Computed values

## Zn2SnSiAs4 (space group I-4)
DFT (r2SCAN) results
α_e: 0.066
electron polaron stabilization energy: 2.1 meV
e⁻ polaron eff. mass: 0.070 mₑ
Fröhlich electron-phonon coupling parameter for holes: 0.143
h⁺ polaron binding energy: 4.4 meV
effective LO phonon energy ħω_LO: 31 meV

## Li2PdP2O7 (space group Imma)
DFT (r2SCAN) results
α_e: 4.57
effective LO phonon energy ħω_LO: 85 meV

## SrCl2·2H2O (space group C2/c)
r²SCAN+rVV10 and r²SCAN results
α_e: 2.75
electron polaron stabilization energy: 113 meV
e⁻ polaron eff. mass: 0.71 mₑ
Fröhlich electron-phonon coupling parameter for holes: 6.72
effective LO phonon energy ħω_LO: 40 meV

## Na3P3O6N3H3·H2O (space group C2)
DFT (r2SCAN) results
α_e: 3.07
electron polaron stabilization energy: 165 meV
e⁻ polaron eff. mass: 1.0 mₑ
effective LO phonon energy ħω_LO: 51 meV

## K2NiF4-type Ba2ZrS4
r²SCAN+rVV10 and r²SCAN results
α_e: 1.61
electron polaron stabilization energy: 56 meV
e⁻ polaron eff. mass: 0.48 mₑ
Fröhlich electron-phonon coupling parameter for holes: 2.78
h⁺ polaron binding energy: 97 meV
polaron effective mass m_p* (holes): 2.0 mₑ

## SrMg2CrN4 (space group Pmn21)
DFT (r2SCAN) results
α_e: 2.66
electron polaron stabilization energy: 191 meV
e⁻ polaron eff. mass: 5.8 mₑ
Fröhlich electron-phonon coupling parameter for holes: 2.06
h⁺ polaron binding energy: 148 meV
polaron effective mass m_p* (holes): 3.1 mₑ

## Sc2In4O9 (space group P-3c1)
DFT (r2SCAN) results
α_e: 1.24
electron polaron stabilization energy: 94 meV
e⁻ polaron eff. mass: 0.41 mₑ
Fröhlich electron-phonon coupling parameter for holes: 2.73
h⁺ polaron binding energy: 211 meV
polaron effective mass m_p* (holes): 2.7 mₑ

## SnSiF6 (space group C2/c)
DFT (r2SCAN) results
α_e: 5.84
Fröhlich electron-phonon coupling parameter for holes: 10.6
effective LO phonon energy ħω_LO: 42 meV

## NaH2AsO4·H2O (space group P21/m)
r²SCAN+rVV10 and r²SCAN results
α_e: 2.78
electron polaron stabilization energy: 184 meV
e⁻ polaron eff. mass: 0.97 mₑ
Fröhlich electron-phonon coupling parameter for holes: 10.7
effective LO phonon energy ħω_LO: 64 meV

## SrHfF6 (space group P21/c)
DFT (r2SCAN) results
α_e: 5.15
electron polaron stabilization energy: 229 meV
e⁻ polaron eff. mass: 2.8 mₑ
effective LO phonon energy ħω_LO: 41 meV

## La2MgNiO6 (space group C2/m)
r²SCAN+U results
α_e: 2.17
electron polaron stabilization energy: 119 meV
e⁻ polaron eff. mass: 1.8 mₑ
Fröhlich electron-phonon coupling parameter for holes: 3.37
h⁺ polaron binding energy: 189 meV
effective LO phonon energy ħω_LO: 53 meV

## Y2O2(O2) (space group C2/m)
DFT (r2SCAN) results
α_e: 3.14
electron polaron stabilization energy: 220 meV
e⁻ polaron eff. mass: 3.1 mₑ
effective LO phonon energy ħω_LO: 67 meV

## Y2SeF4 (space group R-3m)
DFT (r2SCAN) results
α_e: 2.32
electron polaron stabilization energy: 107 meV
e⁻ polaron eff. mass: 0.82 mₑ
Fröhlich electron-phonon coupling parameter for holes: 3.81
h⁺ polaron binding energy: 183 meV
effective LO phonon energy ħω_LO: 45 meV

## SrIn2S4 (space group Cccm)
r²SCAN+rVV10 and r²SCAN results
α_e: 1.04
electron polaron stabilization energy: 35 meV
e⁻ polaron eff. mass: 0.35 mₑ
effective LO phonon energy ħω_LO: 33 meV

## MoO2Br2 (space group Cc)
r²SCAN+rVV10 and r²SCAN results
α_e: 0.943
electron polaron stabilization energy: 59 meV
e⁻ polaron eff. mass: 1.4 mₑ

## Cs3AlGe2O7 (space group C2/c)
DFT (r2SCAN) results
α_e: 3.37
electron polaron stabilization energy: 116 meV
e⁻ polaron eff. mass: 0.88 mₑ
effective LO phonon energy ħω_LO: 33 meV

## CsCl-type SrTe (space group Pm-3m)
r²SCAN+rVV10 and r²SCAN results
α_e: 1.71
electron polaron stabilization energy: 32 meV
e⁻ polaron eff. mass: 0.51 mₑ
Fröhlich electron-phonon coupling parameter for holes: 1.62
h⁺ polaron binding energy: 31 meV
polaron effective mass m_p* (holes): 0.41 mₑ

## BaAs (space group P-62m)
r²SCAN+rVV10 and r²SCAN results
α_e: 0.961
electron polaron stabilization energy: 18 meV
e⁻ polaron eff. mass: 0.35 mₑ
Fröhlich electron-phonon coupling parameter for holes: 1.47
h⁺ polaron binding energy: 28 meV
polaron effective mass m_p* (holes): 1.1 mₑ

## CaPdF6 (space group R-3)
DFT (r2SCAN) results
α_e: 7.66
effective LO phonon energy ħω_LO: 50 meV

## PdP2O6 (space group Pmna)
DFT (r2SCAN) results
α_e: 4.04
effective LO phonon energy ħω_LO: 98 meV

## HfTi2Ni4Sb4 (space group I-42m)
DFT (r2SCAN) results
α_e: 0.267
electron polaron stabilization energy: 8.5 meV
effective LO phonon energy ħω_LO: 32 meV

## Hg2SnSiP4 (space group I-4)
DFT (r2SCAN) results
α_e: 0.134
electron polaron stabilization energy: 3.4 meV
e⁻ polaron eff. mass: 0.072 mₑ
Fröhlich electron-phonon coupling parameter for holes: 0.323
h⁺ polaron binding energy: 8.2 meV
effective LO phonon energy ħω_LO: 25 meV

## ErAl3(BO3)4 (space group R32)
DFT (r2SCAN) results
α_e: 5.57
effective LO phonon energy ħω_LO: 70 meV

## BaZn2(BO3)2 (space group P-1)
DFT (r2SCAN) results
α_e: 3.71
electron polaron stabilization energy: 151 meV
e⁻ polaron eff. mass: 1.2 mₑ
Fröhlich electron-phonon coupling parameter for holes: 10.2
effective LO phonon energy ħω_LO: 38 meV